First-principles data

Crystal, Symmetry, Case, Functional, Remark, Result
CoFeSb, "P4/nmm, tetragonal", -, DFT (PBEsol), -, lowest Γ-point phonon frequency excluding acoustic modes (imaginary reported as negative) 103.5 cm-1
Ta4Nb2C3, "P3m1, trigonal", -, PET-OMat-S (machine-learned potential), -, lowest Γ-point phonon frequency excluding acoustic modes (imaginary reported as negative) 45.34 cm-1
Hf2TaNbGe2, P-4m2, -, PET-MAD-S 1.6 (machine-learned potential), -, lowest Γ-point phonon frequency excluding acoustic modes (imaginary reported as negative) 82.41 cm-1
Ba2GaAl7, "P-4m2, tetragonal", -, HSE06 hybrid DFT, -, lowest Γ-point phonon frequency excluding acoustic modes (imaginary reported as negative) 35.34 cm-1
tungsten(VI) oxide, "P-42_1m, tetragonal", (100) plane strained biaxially by -2.25%, HISS, -, lowest Γ-point phonon frequency excluding acoustic modes (imaginary reported as negative) 56.30 cm-1
silver carbonate, "P2_1/m, monoclinic", shear strain of +1.5% between the [001] and [010] directions, HISS, -, lowest Γ-point phonon frequency excluding acoustic modes (imaginary reported as negative) 20.03 cm-1
Ti2MoAl3, "Cmmm, orthorhombic", -, EAM (force field), -, lowest Γ-point phonon frequency excluding acoustic modes (imaginary reported as negative) 121.3 cm-1
CaCdO2, "P3_121, trigonal", -, HSE06 hybrid DFT, -, lowest Γ-point phonon frequency excluding acoustic modes (imaginary reported as negative) 55.82 cm-1
WTi3N4, "Pmm2, orthorhombic", -, MACE-MPA-0 (machine-learned potential), -, lowest Γ-point phonon frequency excluding acoustic modes (imaginary reported as negative) 159.5 cm-1
Y2IrSi, "Amm2, orthorhombic", +2% axial strain in the [001] direction, DFT (PBEsol), -, lowest Γ-point phonon frequency excluding acoustic modes (imaginary reported as negative) 93.45 cm-1
Sc6Te2S, "C2/m, monoclinic", -, PET-OMat-S (machine-learned potential), -, lowest Γ-point phonon frequency excluding acoustic modes (imaginary reported as negative) 76.60 cm-1
MgLaY, I4mm, +3.38% shear strain between [110] and [001], r2SCAN meta-GGA, -, lowest Γ-point phonon frequency excluding acoustic modes (imaginary reported as negative) 46.08 cm-1
α-zinc pyrovanadate, "C2/c, monoclinic", "ε = -1.5% along [001], all other strain components zero", r2SCAN meta-GGA, -, lowest Γ-point phonon frequency excluding acoustic modes (imaginary reported as negative) 69.12 cm-1; average ε_∞ 4.186; directionally averaged long-wavelength refractive index 2.046
MnPdCuGe2, "I-4m2, tetragonal", -, DFT (PBEsol), -, lowest Γ-point phonon frequency excluding acoustic modes (imaginary reported as negative) -31.67 cm-1
Sr2MnSO6, Fm-3m, -, r2SCAN meta-GGA, not the ground state, lowest Γ-point phonon frequency excluding acoustic modes (imaginary reported as negative) 101.8 cm-1
Cu2AlBS4, "I-4, tetragonal", -, HISS, -, lowest Γ-point phonon frequency excluding acoustic modes (imaginary reported as negative) 90.89 cm-1
Ga4AsPSb2, "I-4, tetragonal", +1.5% axial strain in the [100] direction, PET-OMAD-S (machine-learned potential), -, lowest Γ-point phonon frequency excluding acoustic modes (imaginary reported as negative) 66.06 cm-1
Ba2FeAgO6, Fm-3m, -, HSE06 hybrid DFT, not the ground state, lowest Γ-point phonon frequency excluding acoustic modes (imaginary reported as negative) -142.4 cm-1
Cd5ZnSTe5, "Pmm2, orthorhombic", -, PET-OMat-S (machine-learned potential), -, lowest Γ-point phonon frequency excluding acoustic modes (imaginary reported as negative) 27.24 cm-1
Zr2Pt2GaSb, I-42d, +0.8% uniaxial strain along [110], r2SCAN meta-GGA, -, lowest Γ-point phonon frequency excluding acoustic modes (imaginary reported as negative) 97.76 cm-1
V2MoCr, "Fm-3m, cubic", +0.75% axial strain in the [110] direction, HSE06 hybrid DFT, -, lowest Γ-point phonon frequency excluding acoustic modes (imaginary reported as negative) 245.0 cm-1
HfPt8, "I4/mmm, tetragonal", -, GFN1-xTB (tight binding), -, lowest Γ-point phonon frequency excluding acoustic modes (imaginary reported as negative) 61.04 cm-1
Hg2Zn4S3Se3, "P3m1, trigonal", -2% axial strain in the [0001] direction, Stillinger-Weber (force field), -, lowest Γ-point phonon frequency excluding acoustic modes (imaginary reported as negative) 32.20 cm-1
MgZn5O6, "P-3m1, trigonal", external pressure of 6 GPa, r²SCAN+D3(BJ)-ATM, -, lowest Γ-point phonon frequency excluding acoustic modes (imaginary reported as negative) 74.78 cm-1; average ε_∞ 4.312; directionally averaged long-wavelength refractive index 2.076; birefringence Δn (n_e − n_o) -0.018
Hf2N2O, "I4/mmm, tetragonal", -, DFT (PBEsol), -, lowest Γ-point phonon frequency excluding acoustic modes (imaginary reported as negative) 168.5 cm-1; average ε_∞ 5.488; in-plane (⊥ c) lattice thermal conductivity at 300 K 29.49 W/mK; directionally averaged long-wavelength refractive index 2.343
Sn4PbTe5, "I4, tetragonal", -, r2SCAN meta-GGA, -, lowest Γ-point phonon frequency excluding acoustic modes (imaginary reported as negative) -44.67 cm-1
BiSbSe3, "P2_1/m, monoclinic", -, DFT (PBEsol), -, lowest Γ-point phonon frequency excluding acoustic modes (imaginary reported as negative) 29.74 cm-1
CdGeBi2, "I-42d, tetragonal", with the lattice vectors of CdPbBi2, DFT (PBEsol), -, lowest Γ-point phonon frequency excluding acoustic modes (imaginary reported as negative) 27.18 cm-1
TlGeSbCl6, "P312, trigonal", with the lattice vectors of TlGeSbBr6, r2SCAN meta-GGA, -, lowest Γ-point phonon frequency excluding acoustic modes (imaginary reported as negative) -142.2 cm-1; average ε_∞ 3.507; directionally averaged long-wavelength refractive index 1.873
Ge2BiSbSe5, Cm, +1% uniaxial strain along [100], DFT (PBEsol), -, lowest Γ-point phonon frequency excluding acoustic modes (imaginary reported as negative) -46.36 cm-1
Sr2InO3F, "P4/nmm, tetragonal", with the lattice vectors of Ba2InO3F, r2SCAN meta-GGA, -, lowest Γ-point phonon frequency excluding acoustic modes (imaginary reported as negative) -66.08 cm-1
VIrAl2, "P4/mmm, tetragonal", -, PET-OMAD-S (machine-learned potential), -, lowest Γ-point phonon frequency excluding acoustic modes (imaginary reported as negative) 73.11 cm-1